{"formula": "B5 I1 Mg8 N10", "sg": "Imma", "case": "N-site vacancy, site 16j at 0.14 0.04 0.65, in the growth that favours it most", "xc": "r²SCAN with HSE06 band edges", "remark": "further charges may be stable", "formation energy with Fermi level at valence band top (charge +1) [eV]": -0.92, "formation energy with Fermi level at valence band top (charge 0) [eV]": 2.05, "formation energy with Fermi level at valence band top (charge -1) [eV]": 6.85}
{"formula": "Au1 Sc2 Si1", "sg": "Amm2", "xc": "r2SCAN", "permittivity at 633 nm (ε1)": 3.2, "permittivity at 633 nm (ε2)": 21}
{"formula": "Hf1 O1 Zr3", "sg": "Pm-3m", "xc": "r2SCAN", "states at the Fermi level [per eV per atom]": 0.68}
{"formula": "ordered Ga0.625Al0.375", "sg": "C2/m", "xc": "r2SCAN", "elastic constant (C44) [GPa]": 11.1, "elastic constant (C55) [GPa]": 10.6, "elastic constant (C66) [GPa]": 12.0, "elastic constant (C15) [GPa]": -1.2, "elastic constant (C25) [GPa]": -3.2, "elastic constant (C35) [GPa]": 5.7}
{"formula": "I4/mmm Hf3Te2(001) on Fm-3m Fe3Al(100)", "xc": "r²SCAN+rVV10", "work of separation [J/m²]": 1.16, "shortest distance across [Å]": 2.55, "contact potential [eV]": 0.0287}
{"formula": "Na4SnO4", "sg": "Cmcm", "xc": "HSE06", "calculated band gap [eV]": 3.76}
{"formula": "Ga2 Li4 Pd1 Ru1", "sg": "P-4m2", "xc": "r2SCAN", "electrons per atom (filled shells, Ru 4d)": 7.7, "band centre from the Fermi level (filled shells, Ru 4d) [eV]": -1.75, "electrons per atom (filled shells, Pd 4d)": 9.5, "band centre from the Fermi level (filled shells, Pd 4d) [eV]": -3.17, "electrons per atom (filled shells, Ga 4s)": 1.3, "band centre from the Fermi level (filled shells, Ga 4s) [eV]": -6.66}
{"formula": "Ba1 Mg1 O6 W1 Y1", "sg": "Cm", "xc": "HSE06", "lowest optical phonon at the zone centre (negative if imaginary) [cm⁻¹]": 124.3}
{"formula": "diamond-cubic germanium", "case": "interstitial Be (Be_i) diffusion, q = +2", "xc": "HSE06", "migration barrier (in all three dimensions) [eV]": 0.10}
{"formula": "NiAs-type vanadium monotelluride", "xc": "r²SCAN+rVV10", "largest atomic moment [μB]": 2.52, "magnetisation [T]": 0.00, "lead of parallel spins over the best other order [meV per magnetic atom]": -159.3}
{"formula": "Ca4AsNSe", "sg": "I4mm", "case": "electrons", "xc": "HSE06 + SOC", "Seebeck coefficient at 300 K (doping 1e+18 per cm³) [μV/K]": -385, "Seebeck coefficient at 300 K (doping 1e+19 per cm³) [μV/K]": -197, "Seebeck coefficient at 300 K (doping 1e+20 per cm³) [μV/K]": -62}
{"formula": "Ag1 I1 Sr1 Te1", "sg": "R-3m", "xc": "r²SCAN+rVV10", "field gradient Vzz (Te) [×10²¹ V/m²]": -0.198, "field gradient's asymmetry (Te)": 0.00, "field gradient Vzz (I) [×10²¹ V/m²]": -0.98, "field gradient's asymmetry (I)": 0.00, "quadrupole coupling size (I) [MHz]": 16.3, "highest NQR line (I) [MHz]": 4.89}
{"formula": "potassium germanyl phosphate (KGeO(PO4))", "sg": "Pna21", "case": "O-site vacancy, site 4a at 0.23 0.55 0.69", "xc": "DD-RSH-CAM", "transition level above valence band (+2/+1) [eV]": 4.94, "transition level below conduction band (+2/+1) [eV]": 3.32, "transition level above valence band (+1/0) [eV]": 5.01, "transition level below conduction band (+1/0) [eV]": 3.25, "transition level above valence band (0/-1) [eV]": 5.99, "transition level below conduction band (0/-1) [eV]": 2.27}
{"formula": "RbDyO2(10-14) on a rhombohedral Al2O3(11-23) substrate", "xc": "r²SCAN+rVV10", "work of separation [J/m²]": 1.88, "shortest distance across [Å]": 1.75, "interface dipole [eV]": -2.23}
{"formula": "AgZnInSe3", "sg": "Cm", "xc": "r²SCAN+rVV10", "energy of formation [eV per atom]": -0.59}
{"formula": "Nb2C", "sg": "P-3m1", "xc": "PBEsol", "energy of formation [eV per atom]": -0.56, "experiment": "Nb2C (α, orthorhombic): formation enthalpy = -186.3 kJ/mol"}
{"formula": "B2 Ir3 Zn1", "sg": "Pmma", "xc": "r2SCAN", "colour CIELAB (L*)": 73, "colour CIELAB (a*)": -1, "colour CIELAB (b*)": 1, "colour CIELAB (C*)": 1}
{"formula": "WN(0001) on a B4C(010) substrate", "xc": "r²SCAN+rVV10", "remark": "this method failed a lab check: work of separation", "work of separation [J/m²]": 5.99}
{"formula": "As1 Fe2 Pd8", "sg": "C2/m", "xc": "r²SCAN + SOC", "orbital moments (spins along [0.15 0 1], Fe) [μB]": 0.050}
{"formula": "Ir1 Ni1 Si4", "sg": "R-3m", "case": "(11-20) surface, 7.8 Å film", "xc": "PBEsol", "work function [eV]": 5.06}
{"formula": "Ca3 Fe1 O6 Rh1", "sg": "R-3c", "xc": "HSE06", "calculated band gap [eV]": 2.84}
{"formula": "Mo3 O16 P3", "sg": "P-1", "xc": "HSE06", "calculated band gap [eV]": 1.11}
{"formula": "silica (SiO2)", "sg": "Ibam", "case": "-2.4% uniaxial strain along [100]", "xc": "r2SCAN", "lowest optical phonon at the zone centre (negative if imaginary) [cm⁻¹]": -42.42, "mean electronic relative permittivity": 2.380, "long-wavelength refractive index (mean over directions)": 1.543, "experiment": "unstrained SiO2 (amorphous): refractive index = 1.46 (glass); unstrained SiO2 (phase not stated): electronic permittivity = 2.3 (square of refractive index)"}
{"formula": "Ba6 Ni5 O15", "sg": "R32", "case": "(11-20) surface, outermost layer 3 Ba, subsurface 3 O, from the bulk band edges", "xc": "HSE06", "surface electron affinity [eV]": 1.77}
{"formula": "ordered Mg0.2Zn0.8Ni", "sg": "P4/mmm", "xc": "r2SCAN", "wavelength (dip in reflectance) [nm]": 390, "reflectance (dip in reflectance) [%]": 30}
{"formula": "Li2Sn(OH)6·2H2O", "sg": "P21/c", "xc": "r²SCAN and r²SCAN+rVV10", "highest polar longitudinal frequency [cm-1]": 3545}
{"formula": "LaYAu2", "sg": "Amm2", "xc": "r2SCAN", "plasma frequency [eV]": 3.53, "rms Fermi velocity [×10⁵ m/s]": 4.46, "resistivity times mean free path [×10⁻¹⁶ Ω m²]": 18.3, "lowest plasma frequency [eV]": 3.27, "highest plasma frequency [eV]": 3.80, "resistivity times mean free path along best axis [×10⁻¹⁶ Ω m²]": 15.4}
{"formula": "Ca1 Ge1 I6 Rb2", "sg": "Fm-3m", "xc": "r²SCAN+rVV10", "electrons per atom (filled shells, Rb 4p)": 6.0, "band centre from the valence band top (filled shells, Rb 4p) [eV]": -10.42, "electrons per atom (filled shells, Ge 4s)": 2.0, "band centre from the valence band top (filled shells, Ge 4s) [eV]": -6.00, "electrons per atom (filled shells, Ge 4p)": 1.8, "electrons per atom (filled shells, I 5p)": 5.5}
{"formula": "Ba2 Fe1 O4", "sg": "I4/mmm", "xc": "r²SCAN+U", "field gradient Vzz (Ba) [×10²¹ V/m²]": 1.01, "field gradient's asymmetry (Ba)": 0.00, "quadrupole coupling size (Ba) [MHz]": 5.77, "highest NQR line (Ba) [MHz]": 2.88, "field gradient Vzz (Fe) [×10²¹ V/m²]": -5.39, "field gradient's asymmetry (Fe)": 0.00}
{"formula": "Mo3 Nb2", "sg": "R-3m", "xc": "r2SCAN", "density [g/cm³]": 9.538, "mean distance to the nearest neighbour [Å]": 2.748, "lattice constant a [Å]": 4.524, "lattice constant c [Å]": 13.96, "mean distance from the Nb site to its 14 nearest neighbours [Å]": 2.961}
{"formula": "Br6 Cs2 Ga1 Ti1", "sg": "Immm", "xc": "r²SCAN+U+rVV10", "mean Bader charge (Cs) [e]": 0.87, "mean Bader charge (Ga) [e]": 0.72, "mean Bader charge (Ti) [e]": 1.78, "mean Bader charge (Br) [e]": -0.71}
{"formula": "BaSrSc2Se6", "sg": "Cm", "xc": "r2SCAN", "lowest optical phonon at the zone centre (negative if imaginary) [cm⁻¹]": 55.46, "mean electronic relative permittivity": 6.516, "long-wavelength refractive index (mean over directions)": 2.553}